r2SCAN+U predicts that Fr2MnF5 in P4/mmm, No. 123 has a unit cell volume (Z = 1) of 184.5 Å³. r2SCAN+SOC predicts that Mo2TaVC4 in R-3m, No. 166 has a unit cell volume (hexagonal axes, 24 atoms) of 244.8 Å³. HSE06 gives TiTaIrPtSi2 in Pmm2, No. 25 a volume of the conventional unit cell (Z = 1) of 101.6 Å³. PBEsol gives ordered Si0.5Ge0.5 in P3m1, No. 156 a unit cell volume (8 atoms) of 171.3 Å³. r²SCAN predicts that Pt2AuZn6 in C2/m, No. 12 has a conventional cell volume of 259.4 Å³, a number of formula units Z of 2 and a volume per atom of 14.41 Å³. r2SCAN+rVV10 gives Sr3OI3Cl in P2_1/m, No. 11 a volume of the conventional unit cell (Z = 2) of 533.1 Å³. r2SCAN+rVV10 gives C14H14CuIN2O2 in Pc a volume of the conventional unit cell of 714.7 Å³ and a number of atoms in the cell of 68. r²SCAN predicts that AgTaTe3 in Cmcm has a unit-cell volume of 524.6 Å³ and a number of atoms in the cell of 20. PBEsol gives rock-salt SiC in Fm-3m a unit-cell volume of 65.75 Å³ and a number of atoms in the cell of 8. Hartree-Fock gives ordered CdS0.25Te0.75 in P3m1, No. 156 a volume of the conventional unit cell of 285.0 Å³ and a number of atoms in the cell of 8. PBEsol predicts that NaLaZn4P4 in P2/m, No. 10 has a volume of the conventional unit cell (10 atoms) of 190.6 Å³. r2SCAN0 gives perovskite BaZrS3 in Pnma, No. 62 a unit cell volume of 498.6 Å³ and a number of formula units Z of 4.